Simulation summary

compound  space group  functional  magnitude of the spin contribution to the osmium magnetic moment in the presence of SOC [Bohr magnetons]  magnitude of the spin contribution to the oxygen magnetic moment in the presence of SOC [Bohr magnetons]
Rb3TlOs2O8  P-3m1  r²SCAN  0.64  0.16